At the r2SCAN+rVV10 level, Ag3As2 (space group R-3m) shows a unit cell volume (hexagonal axes, Z = 3) of 336.6 Å³. At the PET-OMat-S (machine-learned potential) level, spinel lithium manganese(III,IV) oxide shows a unit cell volume (56 atoms) of 590.3 Å³. At the PET-OMat-S (machine-learned potential) level, Ti2Al3Ir3 (space group R-3m) shows a unit cell volume (hexagonal axes, 48 atoms) of 721.4 Å³ and a volume per atom of 15.03 Å³. According to PBEsol, TaTiCN (space group Imm2) has a unit cell volume of 83.90 Å³, a number of formula units Z of 2 and a volume per atom of 10.49 Å³. At the r2SCAN level, BaPtAl3 (space group I4mm) shows a unit cell volume (10 atoms) of 222.0 Å³. According to PET-MAD-S 1.6 (machine-learned potential), Ga3PAsSb (space group P3m1) has a unit cell volume of 143.3 Å³ and a number of atoms in the cell of 6. According to PBE, AgScP2S6 (space group P-31c) has a unit cell volume (20 atoms) of 505.4 Å³. At the SevenNet-0 (machine-learned potential) level, LiInSi2O6 pyroxene shows a unit cell volume (Z = 4) of 469.8 Å³. At the LDA level, MgScNO (space group P4/mmm) shows a unit cell volume (Z = 1) of 40.52 Å³. According to BEEF-vdW, ZnAl3 (space group P-6m2) has a unit cell volume (4 atoms) of 65.26 Å³. According to r2SCAN, Ba3SnO4 (space group I4/mmm) has a unit cell volume of 316.7 Å³, a number of formula units Z of 2 and a volume per atom of 19.79 Å³. At the LDA level, PbSi4C3Ge2 (space group Imm2) shows a unit cell volume (20 atoms) of 317.4 Å³. According to r2SCAN+rVV10, Ba2CuGeSi2 (space group Fmmm) has a unit cell volume (48 atoms) of 1219 Å³ and a volume per atom of 25.39 Å³. At the MACE-MPA-0 (machine-learned potential) level, Ca2SbAu (space group I4/mmm) shows a unit cell volume of 214.7 Å³ and a number of atoms in the cell of 8. At the PBEsol level, nickel disilicide (NiSi2) (space group Cmce) shows a unit cell volume of 302.7 Å³ and a number of formula units Z of 8. At the PBEsol level, KAgReBr5Cl (space group P1) shows a unit cell volume of 280.3 Å³ and a number of atoms in the cell of 9.